DFT results

ZrSe2/PtTeSe vdW heterojunction / HSE06 with r2SCAN's spin-orbit shift / calculated energy gap of PtTeSe: 1.13 eV / calculated energy gap of ZrSe2: 1.08 eV
PtTeSe/WTeSe vdW heterojunction / HSE06 with r2SCAN's spin-orbit shift / calculated energy gap of WTeSe: 1.493 eV / calculated energy gap of PtTeSe: 1.131 eV
SnSe2/MoO3 vdW heterojunction / HSE06 with r2SCAN's spin-orbit shift (remark: unreliable, as it has next to no gap) / calculated energy gap of MoO3: 3.04 eV / calculated energy gap of SnSe2: 1.45 eV
WSe2 on MoSSe / HSE06 with r2SCAN's spin-orbit shift / calculated energy gap of MoSSe: 1.94 eV / calculated energy gap of WSe2: 1.72 eV
MoSeS/PtSeTe vdW heterojunction / HSE06 with r2SCAN's spin-orbit shift / calculated energy gap of PtSeTe: 1.13 eV / calculated energy gap of MoSeS: 1.94 eV
MoTeS/MoSSe vdW heterojunction / HSE06 with r2SCAN's spin-orbit shift / calculated energy gap of MoSSe: 1.94 eV / calculated energy gap of MoTeS: 1.49 eV
WTeS/SnSe vdW heterojunction / HSE06 with r2SCAN's spin-orbit shift / calculated energy gap of SnSe: 1.51 eV / calculated energy gap of WTeS: 1.65 eV
MgCl2 on GeI2 / HSE06 with r2SCAN's spin-orbit shift / calculated energy gap of GeI2: 2.66 eV / calculated energy gap of MgCl2: 7.44 eV
CH/In2Se3-down vdW heterojunction / HSE06 with r2SCAN's spin-orbit shift / calculated energy gap of In2Se3-down: 1.50 eV / calculated energy gap of CH: 4.32 eV
BiOCl/HgI2 vdW heterojunction / HSE06 with r2SCAN's spin-orbit shift / calculated energy gap of HgI2: 2.56 eV / calculated energy gap of BiOCl: 3.51 eV
In2Se3-oct/ZrSe3 vdW heterojunction / HSE06 with r2SCAN's spin-orbit shift (remark: unreliable, as it has next to no gap) / calculated energy gap of ZrSe3: 1.222 eV / calculated energy gap of In2Se3-oct: 1.504 eV
GeI2 on PtSe2 / HSE06 with r2SCAN's spin-orbit shift / calculated energy gap of PtSe2: 1.74 eV / calculated energy gap of GeI2: 2.66 eV
MoTe2 on Mo0.75W0.25S2 / HSE06 with r2SCAN's spin-orbit shift / calculated energy gap of Mo0.75W0.25S2: 2.06 eV / calculated energy gap of MoTe2: 1.37 eV
BiTeBr/TeO2 vdW heterojunction / HSE06 with r2SCAN's spin-orbit shift / calculated energy gap of TeO2: 3.67 eV / calculated energy gap of BiTeBr: 1.41 eV
In2Se3-tet/GaGeTe vdW heterojunction / HSE06 with r2SCAN's spin-orbit shift / calculated energy gap of GaGeTe: 1.58 eV / calculated energy gap of In2Se3-tet: 1.50 eV
Mo0.25W0.75Se2 on SnSe / HSE06 with r2SCAN's spin-orbit shift / calculated energy gap of SnSe: 1.51 eV / calculated energy gap of Mo0.25W0.75Se2: 1.74 eV